Calculated properties

HSE run on (101)-oriented orthorhombic AgAlTeS surface in I2_12_12_1, Te termination above Al, from the bulk band edges finished: surface electron affinity = 4.04 eV
HSE run on (01-12)-oriented rhombohedral CaIn2HfO6 surface in R3, O termination above O and 2 In, from the bulk band edges finished: surface electron affinity = 3.01 eV
r²SCAN run on monoclinic lanthanum disilicate (La2Si2O7) in C2/m, (010) facet, La termination above 2 O, from the bulk band edges finished: surface electron affinity = -0.10 eV
SCAN run on (001)-oriented β-osmium tetraphosphide surface, 18.7 Å film finished: surface electron affinity = 4.70 eV
HSE run on (100)-oriented cubic Zn4Se3S surface in P-43m, a half-occupied layer of Zn termination above 2 Se, from the bulk band edges finished: surface electron affinity = 3.39 eV
HSE run on (100)-oriented infinite-layer CaCuO2 surface, CuO termination above CaO, from the bulk band edges finished: surface electron affinity = 3.57 eV
r²SCAN run on SrCuScTe2S in Cmcm, (130) surface, ending in Cu over SrS, from the bulk band edges finished: surface electron affinity = 3.71 eV
SCAN run on monoclinic SnInS2Br in P2_1/m, two-dimensional crystal, 2 layers finished: surface electron affinity = 4.65 eV
HSE run on (010)-oriented orthorhombic In4As3P surface in Pmm2, InAs termination above InAs and InP, from the bulk band edges finished: surface electron affinity = 4.58 eV
optPBE-vdW run on (010)-oriented monoclinic La2NiTiO6 surface in P2_1/c, 8.3 Å film finished: surface electron affinity = 4.54 eV
HSE run on (100)-oriented orthorhombic SnGeO4 surface in Cmmm, O termination above SnGeO2, from the bulk band edges finished: surface electron affinity = 6.63 eV
HSE run on (11-1)-oriented monoclinic HfSi2O6 surface in C2/c, O termination above Si, from the bulk band edges finished: surface electron affinity = 2.11 eV